RbScO2 in R-3m
functional: r²SCAN
per-axis rms displacement of Rb atoms from equilibrium at 298 K: 0.092 Å
per-axis rms displacement of Sc atoms from equilibrium at 298 K: 0.067 Å
per-axis rms displacement of O atoms from equilibrium at 298 K: 0.076 Å

Na4OBr2 in I4/mmm
functional: r²SCAN
specific heat capacity at constant volume cV (T = 298 K): 0.606 J g⁻¹ K⁻¹

ScNi2(111)/LaOS(111) interface
functional: r²SCAN+rVV10 with HSE06 band edges
remark: this method failed a lab check: a barrier's change between two metals on one substrate
Schottky barrier to the conduction band: 0.726 eV
Schottky barrier to the valence band: 1.79 eV

orthorhombic LaGaO3 in Pnma, free carriers (electrons)
functional: HSE06 + spin-orbit coupling
(S²σ/τ)_max at T = 300 K: 3.7 ×10¹⁰ W/(m K² s)
(S²σ/τ)_max at T = 600 K: 9.1 ×10¹⁰ W/(m K² s)
(S²σ/τ)_max at T = 900 K: 23 ×10¹⁰ W/(m K² s)

MgSnAsP in Cc
functional: r²SCAN
bulk modulus B: 58 GPa

Ta2O5 in Cmcm
functional: r²SCAN
static dielectric constant: 15
experimental value: Ta2O5 (amorphous): static permittivity = 23

ordered Fe3Ge0.5Si0.5 in P4/mmm
functional: PBEsol
intrinsic resistivity at 300 K: 29 μΩ cm

ordered ZnS0.25Se0.75 in P3m1, pressure: 1.5 GPa
functional: HSE06
volume change: -2.189 %

MgYAg2 in Fm-3m
functional: PBEsol
DOS within ~0.2 eV of EF: 0.745 states/eV per atom
Fermi-surface average of vF: 4.990 10⁵ m/s
VRH shear modulus G: 19.83 GPa
Young's modulus (Voigt–Reuss–Hill average): 54.65 GPa
single-crystal elastic constant C11: 95.62 GPa
single-crystal elastic constant C12: 64.46 GPa

ReGe5N6O3 in P1, two dopants in close proximity
functional: PET-OMat-S (machine-learned potential)
pair interaction energy E_int (negative values indicate attraction): -2.025 eV

Rh3InSnSe2 in R-3m, hole-type charge carriers
functional: r²SCAN + spin-orbit coupling
remark: The undoped crystal's own electrons and holes change the coefficient by 10 μV/K or more up to 10²⁰ per cm³ at 300 K, up to 10²¹ at 600 K and up to 10²¹ at 900 K, and the second set's often at heavier doping and lower temperature too. Those values, of which some even have their sign reversed, hang on the overlap, and on giving electrons and holes the same relaxation time. r2SCAN can close a real gap. HSE06 gives these bands no gap
(S²σ/τ)_max at T = 300 K: 2.9 ×10¹⁰ W/(m K² s)
(S²σ/τ)_max at T = 600 K: 6.1 ×10¹⁰ W/(m K² s)
(S²σ/τ)_max at T = 900 K: 7.7 ×10¹⁰ W/(m K² s)

Li2BeI4 in I-42m
functional: HSE06
computed smallest direct gap: 5.30 eV
computed band gap including spin-orbit coupling: 4.97 eV
computed smallest same-k valence-to-conduction gap with SOC: 4.97 eV